First-principles data

GeSiO3 in P2/c by SCAN+rVV10 (remark: doubtful: the cell isn't fully relaxed) => cell volume 828.9 Å³, number of atoms in the cell 60
tungsten titanium nitride WTi3N4 in Pmm2 by DFT (r2SCAN) => cell volume 78.21 Å³, number of formula units Z 1, volume per atom 9.776 Å³
manganese oxide MnO in Pbca by hybrid DFT (HSE06) => cell volume (16 atoms) 221.4 Å³
Ti4GeSi7 in C2 by DFT-PBE => cell volume 345.7 Å³, number of formula units Z 2
Sc2IrRhPt2Zn2 in P-4m2 by DFT-PBEsol => cell volume 119.4 Å³, number of atoms in the cell 8
strontium thorium oxide Sr2ThO4 in Pbam by DFT (r2SCAN) => cell volume 238.7 Å³, number of atoms in the cell 14
yttrium cobalt boride YCo2B2 in I4/mmm by r2SCAN+rVV10 => cell volume 116.4 Å³, number of formula units Z 2
Cd8Ru3Nb5O28 in C2 by DFT (r2SCAN) => cell volume (88 atoms) 1093 Å³